Crystal, Space group, Functional, Remark, Result
Zr₆Pd₇Ga₁₆, "Fm3̄m, no. 225", r²SCAN, -, cell volume (Z = 4) 1911 Å³
RhVSe₄, "P4̄2m, no. 111", PBEsol, -, cell volume 152.2 Å³; number of atoms in the cell 6
Mg₄Sb₂S, "I4̄m2, no. 119", r²SCAN, -, cell volume (14 atoms) 373.8 Å³
CdSn₅O₆, "Pmm2, no. 25", PBE+D3(BJ), -, cell volume 205.5 Å³; number of atoms in the cell 12
SrTiF₆, "Fm3̄m, no. 225", PBE0, -, cell volume (Z = 4) 630.4 Å³; volume per atom 19.70 Å³
FeNb₄Se₈, "P6₃/mmc, no. 194", r²SCAN, -, cell volume 542.1 Å³; number of formula units Z 2
InGaAl₅Sb₇, "R3m, no. 160", r²SCAN, -, "cell volume (hexagonal axes, Z = 3) 1267 Å³"
MgCd₂Te₃, "Cmc2₁, no. 36", MACE-MPA-0 (machine-learned potential), -, cell volume 868.0 Å³; number of atoms in the cell 24
BaSrO₂, "Cmmm, no. 65", r²SCAN, doubtful: two programs disagree under PBEsol, cell volume 399.6 Å³; number of formula units Z 4; volume per atom 24.97 Å³
TaW₆Mo, "P4/mmm, no. 123", PBEsol, -, cell volume 126.7 Å³; number of atoms in the cell 8; volume per atom 15.84 Å³
LiFeMnO₄, "Imma, no. 74", PBE+U, -, cell volume (28 atoms) 293.4 Å³; volume per atom 10.48 Å³
Co₃Cu₄, "Imm2, no. 44", r²SCAN, -, cell volume (14 atoms) 157.0 Å³